Computed values

Task: estimate the DFT-r2SCAN result for Np1 O1 Se1 (P4/nmm).
Answer: DOS(E_F) (with SOC) 0.05 per eV per atom

Task: estimate the DFT-r2SCAN result for SrHg2In2 (I4/mmm).
Answer: DOS(E_F) (with SOC) 0.37 per eV per atom